Calculated properties

r2SCAN, quasi-harmonic to first order run on CsCu5S3 (space group Pmma) finished: direction-averaged linear expansion coefficient αL(300 K) computed with the r2SCAN functional = 29.4 ppm/°C, thermodynamic Gruneisen parameter γth at T = 300 K from the r2SCAN meta-GGA = 1.59, r2SCAN thermal pressure coefficient at 300 K = 3.30 MPa/K
PET-OMat-S (machine-learned potential) run on TaNi₆Ge₃Si₃ (space group No. 187) finished: elastic tensor component C44 = 82.17 GPa, Poisson's ratio from the Hill-averaged bulk and shear moduli = 0.303, polycrystalline longitudinal elastic wave velocity vl = 5.606 km s⁻¹, isotropic aggregate VS = 2.980 km s⁻¹, Debye temperature (elastic) = 424.6 K
r2SCAN meta-GGA run on LaMn₄As₁₂ (space group No. 204) finished: crystallographic density Dx = 6.41 g cm⁻³, formation energy with respect to competing phases = 85 meV/atom, cohesion energy = 3.36 eV/atom, N(EF) = 0.40 per eV per atom
rev-vdW-DF2 run on SbF₃ (space group No. 62) finished: net magnetic moment μ = 0.0 μB per atom